First-principles data

V3WMo4 (P4/mmm) | r²SCAN | minimum V–Mo interatomic distance: 2.66 Å | minimum W–Mo interatomic distance: 2.68 Å
Ca3GaSb3 (Cmce) | r2SCAN+rVV10 | minimum Ga–Sb interatomic distance: 2.65 Å | minimum Ca–Ga interatomic distance: 3.07 Å | minimum Ca–Sb interatomic distance: 3.16 Å